| compound | space group | lab value | method | bulk modulus B [GPa] |
|---|---|---|---|---|
| SrCa2Zn2 | Cmmm | - | r2SCAN | 25 |
| GaB3P2Sb2 | Cmm2 | - | PET-OMAD-S (machine-learned potential) | 105 |
| monoclinic Ag<sub>5</sub>Hg<sub>4</sub>P<sub>8</sub>Cl<sub>5</sub> | C2/m, No. 12 | - | r2SCAN | 58 |
| orthorhombic SrScAgTe<sub>3</sub> | Cmcm, No. 63 | - | r2SCAN | 41 |
| tetragonal HfIn | P4/mmm, No. 123 | - | r2SCAN | 107 |
| ZnGa2S2Te2 | P1 | - | PBEsol | 40 |
| rock salt hafnium(IV) carbide | Fm-3m, No. 225 | bulk modulus = 241 GPa (298 K) | r2SCAN | 246 |
| Cd2LaRh | Cmcm | - | PET-MAD-S 1.6 (machine-learned potential) | 65 |
| Sr4N2IBr | R-3m | - | r2SCAN+rVV10 | 50 |
| NiAs-type platinum monobismuthide | - | - | r2SCAN | 119 |
| Ga2Pd5Tb | I4/mmm | - | r2SCAN | 148 |
| orthorhombic AgInTiS<sub>3</sub> | Cmcm, No. 63 | - | r2SCAN | 58 |